Simulation summary

Task: estimate the SevenNet-l3i5 (machine-learned potential) result for Ag2MnPbTe4 (space group I-42m).
Answer: unit cell volume (16 atoms) 553.5 Å³ and volume per atom 34.60 Å³

Q: What does OFR2 give for BaGa3Al (space group I4mm)?
A: The unit cell volume (Z = 2) is 220.6 Å³.

Task: estimate the r2SCAN-L result for intermetallic MgHf2Zr (space group P4mm).
Answer: unit cell volume (4 atoms) 89.59 Å³ and volume per atom 22.40 Å³

Task: estimate the DFT (PBEsol) result for nickel aluminum silicide (Ni4AlSi) (space group P-6m2).
Answer: unit cell volume 65.50 Å³ and number of formula units Z 1

Task: estimate the r2SCAN+rVV10 result for rock-salt SrS (space group Fm-3m).
Answer: unit cell volume (8 atoms) 217.8 Å³

Task: estimate the DFT (r2SCAN) result for intermetallic Sc6Pd5Au (space group Cmmm).
Answer: unit cell volume (Z = 2) 435.4 Å³

Q: What does MACE-MPA-0 (machine-learned potential) give for Heusler MnNi2Ge (space group Fm-3m)?
A: The unit cell volume is 197.2 Å³ and the number of formula units Z is 4.

Task: estimate the DFT (PBEsol) result for Nb2O5 (space group I4/mmm).
Answer: unit cell volume 270.2 Å³ and number of formula units Z 2

Q: What does DFT (LDA) give for In2S3 (indium sulphide) (space group R-3)?
A: The unit cell volume (hexagonal axes, 30 atoms) is 665.1 Å³.

Q: What does DFT (PBEsol) give for ordered Cs0.5K0.5PbI3 (space group P4/mmm)?
A: The unit cell volume (10 atoms) is 487.8 Å³ and the volume per atom is 48.78 Å³.

Task: estimate the DFT (r2SCAN) result for Cs2Mg3SiAs4 (space group C222).
Answer: unit cell volume (20 atoms) 572.6 Å³

Q: What does HISS give for Pb3Sn2Se4Te (space group R3m)?
A: The unit cell volume (hexagonal axes) is 887.2 Å³, the number of atoms in the cell is 30 and the volume per atom is 29.57 Å³.

Task: estimate the DFT (r2SCAN) result for intermetallic Y2Pt5Ga (space group I4mm).
Answer: unit cell volume (Z = 2) 286.2 Å³

Task: estimate the hybrid DFT (HSE06) result for BaPbAl4Se4Te4 (space group C222).
Answer: unit cell volume (Z = 2) 876.5 Å³ and volume per atom 31.30 Å³

Q: What does r2SCAN+U+rVV10 give for thallium cobalt bromide (Tl3CoBr6) (space group Cmc2_1)?
A: The unit cell volume (Z = 4) is 1346 Å³.

Q: What does PET-OMAD-S (machine-learned potential) give for intermetallic AuCd (space group R-3m)?
A: The unit cell volume (hexagonal axes, 6 atoms) is 109.5 Å³ and the volume per atom is 18.26 Å³.

Q: What does DFT (r2SCAN) give for W2C (tungsten semicarbide) (space group Pnnm)?
A: The unit cell volume (6 atoms) is 74.90 Å³ and the volume per atom is 12.48 Å³.

Q: What does hybrid DFT (HSE06) give for Mg4Sb2O9 (space group P-3c1)?
A: The unit cell volume is 322.2 Å³ and the number of formula units Z is 2.

Q: What does DFT (r2SCAN) give for ordered CsNa0.5Li0.5ZnO2 (space group Cm)?
A: The unit cell volume is 326.7 Å³ and the number of atoms in the cell is 20.

Task: estimate the DFT (r2SCAN) result for palladium telluride (Pd3Te2) (space group Cmcm).
Answer: unit cell volume 396.6 Å³ and number of formula units Z 4

Q: What does DFT (r2SCAN) give for intermetallic HfTiTl4Al6 (space group Fmm2)?
A: The unit cell volume is 992.6 Å³ and the number of formula units Z is 4.

Q: What does r2SCAN+rVV10 give for InSb3Se6 (space group P2_1/m)?
A: The unit cell volume (20 atoms) is 558.8 Å³.

Task: estimate the hybrid DFT (HSE06) result for titanium germanide (TiGe) (space group Pnma).
Answer: unit cell volume 125.9 Å³ and number of formula units Z 4

Task: estimate the DFT (r2SCAN) result for B2O3 (boric oxide) (space group Cmcm).
Answer: unit cell volume (20 atoms) 199.4 Å³